Simulation summary

[r2SCAN] RhPt2Zn3 (P4/mmm): unscreened intraband plasma energy = 5.28 eV, minimum unscreened plasma energy over polarizations = 4.93 eV, lowest volume plasmon energy Ep = 19.53 eV, plasmonic quality factor −ε1/ε2 at 633 nm = 0.24, solar absorptance of an opaque sample = 38 %, fraction of daylight transmitted by a 10-nm-thick film = 24 %
[r2SCAN] CaLa5Pt6 (Immm): unscreened intraband plasma energy = 4.47 eV, minimum unscreened plasma energy over polarizations = 3.99 eV, lowest volume plasmon energy Ep = 11.14 eV, solar absorptance of an opaque sample = 45 %, fraction of daylight transmitted by a 10-nm-thick film = 28 %, bandwidth of hyperbolic dispersion = 0.00 eV
[r2SCAN] La2Pt3Sb (Fmmm): unscreened intraband plasma energy = 1.73 eV, minimum unscreened plasma energy over polarizations = 1.59 eV, lowest volume plasmon energy Ep = 12.24 eV, solar absorptance of an opaque sample = 46 %, fraction of daylight transmitted by a 10-nm-thick film = 26 %, bandwidth of hyperbolic dispersion = 0.00 eV
[r2SCAN] Sr2Ag3InGe4 (P-4m2): unscreened intraband plasma energy = 4.08 eV, minimum unscreened plasma energy over polarizations = 2.10 eV, lowest volume plasmon energy Ep = 12.63 eV, solar absorptance of an opaque sample = 44 %, fraction of daylight transmitted by a 10-nm-thick film = 28 %, bandwidth of hyperbolic dispersion = 0.17 eV
[r2SCAN] Y2ScCu (P4mm): unscreened intraband plasma energy = 2.92 eV, minimum unscreened plasma energy over polarizations = 1.84 eV, lowest volume plasmon energy Ep = 12.18 eV, plasmonic quality factor −ε1/ε2 at 633 nm = 0.26, solar absorptance of an opaque sample = 43 %, fraction of daylight transmitted by a 10-nm-thick film = 33 %
[r2SCAN] TaNbZn (Cmme): unscreened intraband plasma energy = 5.58 eV, minimum unscreened plasma energy over polarizations = 3.79 eV, lowest volume plasmon energy Ep = 20.04 eV, plasmonic quality factor −ε1/ε2 at 633 nm = 0.28, solar absorptance of an opaque sample = 33 %, fraction of daylight transmitted by a 10-nm-thick film = 21 %
[r2SCAN+rVV10] Pd2Te3 (R-3m): unscreened intraband plasma energy = 6.58 eV, minimum unscreened plasma energy over polarizations = 6.19 eV, lowest volume plasmon energy Ep = 17.74 eV, plasmonic quality factor −ε1/ε2 at 633 nm = 1.5, solar absorptance of an opaque sample = 20 %, fraction of daylight transmitted by a 10-nm-thick film = 26 %
[r2SCAN] Ti2AuZn (P4/mmm): unscreened intraband plasma energy = 4.92 eV, minimum unscreened plasma energy over polarizations = 4.24 eV, lowest volume plasmon energy Ep = 13.52 eV, solar absorptance of an opaque sample = 42 %, fraction of daylight transmitted by a 10-nm-thick film = 28 %, bandwidth of hyperbolic dispersion = 0.00 eV